Calculated properties

According to r2SCAN, Ce<sub>5</sub>Fe<sub>2</sub>B<sub>6</sub> (R-3m) has a density of states at the Fermi level of 0.93 per eV per atom.
According to r2SCAN+rVV10, BaAuSe2 (P4mm) has a density of states at the Fermi level of 0.18 per eV per atom.
At the r2SCAN level, ScCr<sub>2</sub>Ga<sub>4</sub> (I4/mmm) shows a density of states at the Fermi level of 0.32 per eV per atom.
According to r2SCAN, Cs<sub>2</sub>SrNpO<sub>6</sub> (Fm-3m) has a density of states at the Fermi level of 1.06 per eV per atom.
At the r2SCAN level, IrCuZnGa (F-43m) shows a density of states at the Fermi level of 0.37 per eV per atom.
At the r2SCAN level, Fe2Rh7Pt2 (P-1) shows a density of states at the Fermi level of 1.07 per eV per atom.
At the r2SCAN level, Sr<sub>2</sub>PtZn (Amm2) shows a density of states at the Fermi level of 0.51 per eV per atom.
At the r2SCAN level, Y<sub>2</sub>MgSn (P4/mmm) shows a density of states at the Fermi level of 0.56 per eV per atom.
At the r2SCAN level, Sr<sub>2</sub>Mg<sub>3</sub>Zn<sub>4</sub>Al (P-4m2) shows a density of states at the Fermi level of 0.52 per eV per atom.
According to r2SCAN+rVV10, La<sub>3</sub>Se<sub>5</sub> (P6<sub>3</sub>/mcm) has a density of states at the Fermi level of 0.058 per eV per atom.
At the r2SCAN level, PdCuZn<sub>6</sub> (R-3m) shows a density of states at the Fermi level of 0.22 per eV per atom.
At the r2SCAN level, Ba<sub>2</sub>Ag<sub>3</sub>Al<sub>4</sub>Ge (P-4m2) shows a density of states at the Fermi level of 0.61 per eV per atom.